Calculated properties

Calculations on Sr$_{2}$Ni$_{2}$Ga$_{3}$ in C2/m with r2SCAN meta-GGA yield an E above hull of 63 meV atom⁻¹, an atomization energy per atom of 3.48 eV atom⁻¹, a DOS at the Fermi level of 0.43 per eV per atom, a γ$_{band}$ of 7.14 mJ/(mol K²) and a ρ of 5.92 g/cm^3. Calculations on SrCoGa$_{6}$ in P4/mmm with r2SCAN meta-GGA yield an E above hull of 60 meV atom⁻¹, an atomization energy per atom of 3.26 eV atom⁻¹, a DOS at the Fermi level of 0.39 per eV per atom, a γ$_{band}$ of 7.28 mJ/(mol K²) and a ρ of 6.44 g/cm^3. Calculations on RbGdCuSe$_{3}$ in Cmcm with r2SCAN+rVV10 yield an E above hull of 48 meV atom⁻¹, an atomization energy per atom of 4.25 eV atom⁻¹, a DOS at the Fermi level of 0.57 per eV per atom, a γ$_{band}$ of 8.10 mJ/(mol K²) and a ρ of 5.50 g/cm^3. Calculations on PrAs in P4/mmm with r2SCAN+rVV10 yield an E above hull of 484 meV atom⁻¹, a DOS at the Fermi level of 0.27 per eV per atom, a γ$_{band}$ of 1.26 mJ/(mol K²) and a ρ of 7.25 g/cm^3. Experiment gives PrAs (NaCl type, Fm-3m) a density of 6.606 g/cm³. Calculations on Ta$_{6}$FeSn$_{2}$ in P$\bar{6}$2m with r2SCAN meta-GGA yield an E above hull of 98 meV atom⁻¹, an atomization energy per atom of 6.53 eV atom⁻¹, a DOS at the Fermi level of 0.59 per eV per atom, a γ$_{band}$ of 12.51 mJ/(mol K²), a ρ of 14.19 g/cm^3 and a ΔE$_{f}$ with SOC of -0.002 eV atom⁻¹. With r2SCAN meta-GGA, we obtain for Zr$_{2}$Co$_{2}$Au in P4/mbm an E above hull of 26 meV atom⁻¹, an atomization energy per atom of 5.23 eV atom⁻¹, a DOS at the Fermi level of 0.62 per eV per atom, a γ$_{band}$ of 7.30 mJ/(mol K²), a ρ of 10.05 g/cm^3 and a ΔE$_{f}$ with SOC of -0.392 eV atom⁻¹. Calculations on CoNi2Al3 in P4/mmm with r2SCAN meta-GGA yield an E above hull of 7 meV atom⁻¹, an atomization energy per atom of 4.76 eV atom⁻¹, a DOS at the Fermi level of 0.34 per eV per atom, a γ$_{band}$ of 4.86 mJ/(mol K²) and a ρ of 6.11 g/cm^3. With r2SCAN+rVV10, we obtain for Cs$_{2}$AgI in Cmcm an E above hull of 91 meV atom⁻¹, an atomization energy per atom of 2.36 eV atom⁻¹, a DOS at the Fermi level of 0.11 per eV per atom, a γ$_{band}$ of 1.04 mJ/(mol K²), a ρ of 4.15 g/cm^3 and a ΔE$_{f}$ with SOC of -0.803 eV atom⁻¹. With r2SCAN meta-GGA, we obtain for SrCa$_{2}$Ga$_{2}$Si$_{2}$ in Immm an E above hull of 0.0 meV atom⁻¹, an atomization energy per atom of 3.61 eV atom⁻¹, a DOS at the Fermi level of 0.23 per eV per atom, a γ$_{band}$ of 3.85 mJ/(mol K²) and a ρ of 3.51 g/cm^3. With r2SCAN meta-GGA, we obtain for Cu$_{2}$AgZn in Cmcm an E above hull of 73 meV atom⁻¹, an atomization energy per atom of 3.02 eV atom⁻¹, a DOS at the Fermi level of 0.25 per eV per atom, a γ$_{band}$ of 2.40 mJ/(mol K²) and a ρ of 9.29 g/cm^3. With r2SCAN meta-GGA, we obtain for Ca$_{3}$YAu$_{4}$ in Im$\bar{3}$m an E above hull of 41 meV atom⁻¹, an atomization energy per atom of 3.85 eV atom⁻¹, a DOS at the Fermi level of 0.64 per eV per atom, a γ$_{band}$ of 12.08 mJ/(mol K²), a ρ of 8.93 g/cm^3 and a ΔE$_{f}$ with SOC of -0.851 eV atom⁻¹. With r2SCAN+rVV10, we obtain for SrY$_{2}$Se$_{3}$ in P$\bar{3}$m1 an E above hull of 8 meV atom⁻¹, an atomization energy per atom of 5.27 eV atom⁻¹, a DOS at the Fermi level of 0.34 per eV per atom, a γ$_{band}$ of 4.86 mJ/(mol K²) and a ρ of 5.45 g/cm^3. Calculations on NbNi12Zn3 in P4/mmm with r2SCAN meta-GGA yield an E above hull of 14 meV atom⁻¹, an atomization energy per atom of 4.33 eV atom⁻¹, a DOS at the Fermi level of 0.56 per eV per atom, a γ$_{band}$ of 21.1 mJ/(mol K²) and a ρ of 9.15 g/cm^3. With r2SCAN meta-GGA, we obtain for AgTiS$_{2}$ in R$\bar{3}$m an E above hull of 67 meV atom⁻¹, an atomization energy per atom of 4.43 eV atom⁻¹, a DOS at the Fermi level of 0.43 per eV per atom, a γ$_{band}$ of 4.04 mJ/(mol K²) and a ρ of 4.74 g/cm^3. With r2SCAN meta-GGA, we obtain for MgCoNi$_{14}$ in Amm2 an E above hull of 68 meV atom⁻¹, an atomization energy per atom of 4.44 eV atom⁻¹, a DOS at the Fermi level of 1.10 per eV per atom, a γ$_{band}$ of 41.6 mJ/(mol K²) and a ρ of 8.68 g/cm^3. With r2SCAN meta-GGA, we obtain for Pr$_{3}$Sn$_{5}$ in Cmcm (remark: 4f levels left out) an E above hull of 24 meV atom⁻¹, a DOS at the Fermi level of 0.64 per eV per atom, a γ$_{band}$ of 12.00 mJ/(mol K²), a ρ of 7.42 g/cm^3 and a ΔE$_{f}$ with SOC of -0.728 eV atom⁻¹.